Crystal  Space group  Case  Theory  Result
silver indium gallium sulfide (Ag₂InGaS₄)  I-4, #82  -  self-consistent phonons (a learned potential corrected by r²SCAN, on DFT's structure as the potential relaxed it when warm)  vibrational entropy at 300 K from SCPH with an r2SCAN-corrected machine-learning potential 287.2 J/(mol K); vibrational free energy F_vib at T = 300 K (SCPH, r²SCAN-corrected ML potential) -27.8 meV per atom; mean atomic volume at 300 K by SCPH with an r²SCAN-corrected machine-learned force field 23.22 Å^3/atom; vibrational anharmonicity σ at 300 K calculated by SCPH with an r2SCAN-corrected machine-learning force field 0.281
SrCd2As2  P-3m1  temperature: 300  self-consistent phonons (a learned potential corrected by r²SCAN+rVV10, on DFT's structure as the potential relaxed it when warm)  vibrational entropy at 300 K from SCPH with an r2SCAN-corrected machine-learning potential 206.5 J/(mol K); lowest temperature of dynamical stability from SCPH with an r2SCAN-corrected MLIP 0.0 K; lattice anharmonicity σ at 300 K (SCPH with an r²SCAN-corrected force field, zero-point effects omitted) 0.25